Calculated properties

Calculations on Cs₂P₃ (space group Fmmm, No. 69) with r2SCAN+rVV10 yield a mass density of 3.40 g/cm³, a decomposition energy (negative if stable) of -59 meV per atom and a cohesive energy of 3.06 eV atom⁻¹.
Calculations on WMoRe2 (space group Fm-3m) with r2SCAN meta-GGA yield a mass density of 17.71 g/cm³, a decomposition energy (negative if stable) of 83 meV per atom, a cohesive energy of 7.11 eV atom⁻¹ and a density of states at the Fermi level of 0.79 per eV per atom.
With DFT-LDA, we obtain for NaAlSiS₄ (space group I4̄, No. 82) a mass density of 2.32 g/cm³.
Calculations on L10 PtZn with r2SCAN meta-GGA yield a mass density of 15.29 g/cm³, a cohesive energy of 4.21 eV atom⁻¹ and a density of states at the Fermi level of 0.21 per eV per atom.
Calculations on RbAu₄HgP₂ (space group I4/mmm, No. 139) with r2SCAN meta-GGA yield a mass density of 7.53 g/cm³, a cohesive energy of 2.79 eV atom⁻¹ and a density of states at the Fermi level of 0.409 per eV per atom.
With r2SCAN+U, we obtain for SrV₂(P₂O₇)₂ (space group P1̄, No. 2) a mass density of 3.44 g/cm³ and a decomposition energy (negative if stable) of -20 meV per atom.
Experiment gives NaSbS2 (β, NaCl type, high-temperature modification, Fm-3m) a density of 3.6 g/cm³ (X-ray density). With r2SCAN+rVV10, we obtain for NaSbS2 (space group R-3m) a mass density of 3.86 g/cm³, a decomposition energy (negative if stable) of 54 meV per atom and a cohesive energy of 3.28 eV atom⁻¹.
With r2SCAN meta-GGA, we obtain for Lu(BF4)F2 (space group P-4) a mass density of 4.54 g/cm³ and a cohesive energy of 5.64 eV atom⁻¹.
With r2SCAN meta-GGA, we obtain for K₂SbBr₆ (space group P2₁/c, No. 14) a mass density of 3.70 g/cm³, a cohesive energy of 2.59 eV atom⁻¹ and a density of states at the Fermi level of 0.62 per eV per atom.
Calculations on Mn₂Rh₄SnSb (space group R3̄m, No. 166) with r2SCAN meta-GGA yield a mass density of 10.28 g/cm³, a cohesive energy of 4.80 eV atom⁻¹ and a density of states at the Fermi level of 0.34 per eV per atom.
With r2SCAN meta-GGA, we obtain for KMnGaAs2 (space group I-4m2) a mass density of 4.37 g/cm³, a decomposition energy (negative if stable) of 17 meV per atom and a cohesive energy of 3.11 eV atom⁻¹.
With GGA-PBE, we obtain for TaCrCo₂As₂ (space group I4̄2d, No. 122) a mass density of 9.18 g/cm³, a decomposition energy (negative if stable) of 56 meV per atom, a cohesive energy of 4.95 eV atom⁻¹ and a density of states at the Fermi level of 0.55 per eV per atom.
As measured, IrAsTe (pyrite type, Pa-3) has a density of 11.19 g/cm³ (298 K, X-ray density). With r2SCAN meta-GGA, we obtain for IrAsTe (space group Pca2₁, No. 29) a mass density of 10.96 g/cm³, a decomposition energy (negative if stable) of -51 meV per atom and a cohesive energy of 4.59 eV atom⁻¹.
Calculations on double perovskite Ba₂LuTaO₆ with r2SCAN meta-GGA yield a mass density of 8.19 g/cm³, a decomposition energy (negative if stable) of -100 meV per atom and a cohesive energy of 6.83 eV atom⁻¹.
With GGA-PBEsol, we obtain for Sr₂ScAsO₆ (space group R3̄, No. 148) a mass density of 5.50 g/cm³.
Calculations on WPdP8 (space group C2) with r2SCAN meta-GGA yield a mass density of 5.25 g/cm³, a decomposition energy (negative if stable) of 118 meV per atom, a cohesive energy of 4.09 eV atom⁻¹ and a density of states at the Fermi level of 0.26 per eV per atom.
With GGA-PBE, we obtain for Ti₃TaAl₄ (space group I4/mmm, No. 139) a mass density of 5.50 g/cm³, a decomposition energy (negative if stable) of 17 meV per atom, a cohesive energy of 5.08 eV atom⁻¹ and a density of states at the Fermi level of 0.76 per eV per atom.
Calculations on Ca₂ThMn₄Ge₄ (space group I4/mmm, No. 139) with r2SCAN meta-GGA yield a mass density of 6.18 g/cm³, a decomposition energy (negative if stable) of 15 meV per atom, a cohesive energy of 4.10 eV atom⁻¹ and a density of states at the Fermi level of 0.30 per eV per atom.
Calculations on Ca₃Al₄Si₄ (space group Immm, No. 71) with r2SCAN meta-GGA yield a mass density of 2.59 g/cm³, a decomposition energy (negative if stable) of 137 meV per atom, a cohesive energy of 3.84 eV atom⁻¹ and a density of states at the Fermi level of 0.41 per eV per atom.
Calculations on Rb₅Co₂F₁₂ (space group P1̄, No. 2) with r2SCAN+U yield a mass density of 3.81 g/cm³.
Calculations on Al₉Si (space group P4/m, No. 83) with r2SCAN meta-GGA yield a mass density of 2.87 g/cm³, a decomposition energy (negative if stable) of 60 meV per atom, a cohesive energy of 3.64 eV atom⁻¹ and a density of states at the Fermi level of 0.37 per eV per atom.
Calculations on MnVO₄ (space group Pnc2, No. 30) with r2SCAN meta-GGA yield a mass density of 4.92 g/cm³, a decomposition energy (negative if stable) of 38 meV per atom, a cohesive energy of 5.52 eV atom⁻¹ and a density of states at the Fermi level of 0.22 per eV per atom.
With r2SCAN meta-GGA, we obtain for Cu₄Be₃Al (space group Im3̄m, No. 229) a mass density of 6.08 g/cm³, a decomposition energy (negative if stable) of 68 meV per atom, a cohesive energy of 3.93 eV atom⁻¹ and a density of states at the Fermi level of 0.21 per eV per atom.
Measurements on SeOBr2 (phase not stated) find a density of 3.38 g/cm³ (298 K). With r2SCAN+D4, we obtain for SeOBr₂ (space group P1̄, No. 2) a mass density of 3.73 g/cm³ and a decomposition energy (negative if stable) of 32 meV per atom.